First-principles data

## AgAlO2 (silver aluminium oxide) (P63/mmc)
an optimally tuned hybrid (PBE-based) results
SR exact-exchange weight from optimal tuning: 32.5 %
mean-square spread of the Wannier orbital chosen for optimal tuning: 0.94 Å²

## AgO (argentic oxide) (P21/c)
an optimally tuned hybrid (PBE-based) results
SR exact-exchange weight from optimal tuning: 33.4 %
mean-square spread of the Wannier orbital chosen for optimal tuning: 1.35 Å²

## Cu2MgSiS4 (Pmn21)
an optimally tuned hybrid (PBE-based) results
SR exact-exchange weight from optimal tuning: 25.8 %
mean-square spread of the Wannier orbital chosen for optimal tuning: 3.41 Å²